First-principles data

Task: estimate the r2SCAN with HSE06 band edges result for a HfRh3/Si(111) stack (remark: this method failed its lab check).
Answer: Schottky barrier height for electrons 0.60 eV and Schottky barrier height for holes 0.52 eV

Q: What does r2SCAN+rVV10 with HSE06 band edges give for an Ag(111) contact to Ca3VN3(010) (remark: this method failed a lab check: a barrier's change between two metals on one substrate)?
A: The Schottky barrier height for electrons is 1.32 eV and the Schottky barrier height for holes is 0.587 eV.

Task: estimate the r2SCAN with HSE06 band edges result for CaMg2 on 4H-SiC(0001) (remark: this method failed its lab check).
Answer: Schottky barrier height for electrons 1.21 eV and Schottky barrier height for holes 1.92 eV

Task: estimate the r2SCAN with HSE06 band edges result for a RhBi2/Si(100) stack (remark: this method failed its lab check).
Answer: Schottky barrier height for electrons 0.66 eV and Schottky barrier height for holes 0.46 eV

Task: estimate the r2SCAN+rVV10 with HSE06 band edges result for a Rh2P(100) contact to ZnTe(100) (remark: this method failed a lab check: a barrier's change between two metals on one substrate).
Answer: Schottky barrier height for electrons 1.83 eV and Schottky barrier height for holes 0.20 eV

Task: estimate the r2SCAN+rVV10 with HSE06 band edges result for the Ir(111)/LaAlO3(11−20) interface.
Answer: Schottky barrier height for electrons 2.09 eV

Task: estimate the r2SCAN+rVV10 with HSE06 band edges result for a Cr(100) contact to Ag2BaGeS4(001) (remark: this method failed a lab check: a barrier's change between two metals on one substrate).
Answer: Schottky barrier height for electrons 1.47 eV and Schottky barrier height for holes 0.159 eV

Q: What does r2SCAN+rVV10 with HSE06 band edges give for an Al(100) contact to Bi2MoO6(110) (remark: this method failed a lab check: a barrier's change between two metals on one substrate)?
A: The Schottky barrier height for electrons is 0.00 eV and the Schottky barrier height for holes is 3.05 eV.

Q: What does r2SCAN+rVV10 with HSE06 band edges give for a TiSi2(001) [Fddd] contact to CsN3(110) (remark: this method failed a lab check: a barrier's change between two metals on one substrate)?
A: The Schottky barrier height for electrons is 2.42 eV and the Schottky barrier height for holes is 2.98 eV.

Task: estimate the r2SCAN+rVV10 with HSE06 band edges result for a Zr(0001) contact to trigonal La2O3(0001) (remark: this method failed a lab check: a barrier's change between two metals on one substrate).
Answer: Schottky barrier height for electrons 1.04 eV and Schottky barrier height for holes 4.23 eV

Task: estimate the r2SCAN+rVV10 with HSE06 band edges result for the Rh(111)/ML MoSSe (Se side down) junction (remark: this method failed a lab check: a barrier's change between two contacts, against spectra).
Answer: Schottky barrier height for electrons 1.038 eV and Schottky barrier height for holes 0.909 eV

Task: estimate the r2SCAN+rVV10 with HSE06 band edges result for an Ag3Sn(001) contact to SnSe(100) [Pnma] (remark: this method failed a lab check: a barrier's change between two metals on one substrate).
Answer: Schottky barrier height for electrons 0.30 eV and Schottky barrier height for holes 0.68 eV